Simulation summary

formula & symmetry & system & functional & remark & result & measured \\
\hline
tetragonal Ti$_2$RhSn & P4/mmm & - & r2SCAN & - & energy above hull 81 meV/atom; cohesive energy 5.06 eV/atom; states at Fermi level 0.59 per eV per atom; unenhanced Sommerfeld coefficient 5.52 mJ/(mol K²); density 7.87 g/cm³; formation energy with spin-orbit coupling -0.543 eV/atom & - \\
hexagonal Y$_3$Mg$_3$PtAl$_2$ & P$\bar{6}$2m & - & r2SCAN & - & energy above hull 10 meV/atom; cohesive energy 3.94 eV/atom; states at Fermi level 0.62 per eV per atom; unenhanced Sommerfeld coefficient 13.23 mJ/(mol K²); density 4.74 g/cm³; formation energy with spin-orbit coupling -0.566 eV/atom & - \\
CaMg5Sb4 & P-3m1 & - & PBEsol & - & lowest optical phonon at the zone centre (negative if imaginary) 45.95 cm⁻¹; mean linear thermal expansion coefficient at 300 K 15.89 10⁻⁶/K; mean Grüneisen parameter at 300 K 1.426; heat capacity at constant pressure at 300 K 241.2 J/(mol K); entropy at 298.15 K 372.2 J/(mol K) & - \\
hexagonal NbPdCu & P$\bar{6}$m2 & - & r2SCAN & - & energy above hull 52 meV/atom; cohesive energy 4.98 eV/atom; states at Fermi level 0.78 per eV per atom; unenhanced Sommerfeld coefficient 5.52 mJ/(mol K²); density 9.90 g/cm³ & - \\
L12 VPt$_3$ & - & -1.5% uniaxial strain parallel to [001] & PBEsol+DMFT & - & electronic heat capacity coefficient γ 42.80 mJ/(mol K²) & - \\
LiCa3RuO6 & R-3c & - & r2SCAN & - & vibrational entropy (50 K) 9 J/(mol K); vibrational entropy (100 K) 46 J/(mol K); vibrational entropy (200 K) 140 J/(mol K); vibrational entropy (298 K) 220 J/(mol K); vibrational entropy (600 K) 388 J/(mol K); vibrational entropy (1000 K) 524 J/(mol K) & - \\
rhombohedral InS & R3m & - & r2SCAN+rVV10 & - & vibrational entropy (50 K) 16.2 J/(mol K); vibrational entropy (100 K) 35.2 J/(mol K); vibrational entropy (200 K) 63.0 J/(mol K); vibrational entropy (298 K) 81.4 J/(mol K); vibrational entropy (600 K) 115.2 J/(mol K); vibrational entropy (1000 K) 140.6 J/(mol K) & InS (Pnnm): standard entropy 67 J/(mol K) (298.15 K) \\
triclinic Gd$_3$CuO$_6$ & P$\bar{1}$ & element: Cu & harmonic phonons (r2SCAN+U, with PBEsol's Born charges) & - & ratio of the lowest phonon gap's upper edge to its lower (1 if there is no gap) by r2SCAN+U 1.02; zero-point energy by r2SCAN+U 58.1 meV per atom; vibrational entropy at 298 K by r2SCAN+U 221 J/(mol K); harmonic heat capacity at 298 K by r2SCAN+U 201 J/(mol K); mean frequency of Cu's vibrations by r2SCAN+U 273 cm⁻¹; mean force constant of Cu by r2SCAN+U 372 N/m & - \\
AgAl with Pb on 1 of 10 Al sites & - & - & r2SCAN & it fails the test of stability & volume change on forming from the elements -0.247 %; heat of formation 0.0393 eV/atom; energy above competing phases 0.061 eV/atom & - \\
orthorhombic Ti$_4$PtN$_2$ & Cmcm & - & r2SCAN & - & energy above hull 50 meV/atom; cohesive energy 6.33 eV/atom; states at Fermi level 0.55 per eV per atom; unenhanced Sommerfeld coefficient 9.10 mJ/(mol K²); density 7.86 g/cm³; formation energy with spin-orbit coupling -1.478 eV/atom & - \\
LuTaN2 & P63/mmc & - & r2SCAN, harmonic, at constant volume & - & harmonic heat capacity at 298 K by r2SCAN 75.6 J/(mol K) & - \\
monoclinic NiIr$_2$Se$_4$ & C2/m & -2.4% uniaxial strain parallel to [001] & PBEsol+DMFT & - & electronic heat capacity coefficient γ 18.144 mJ/(mol K²) & - \\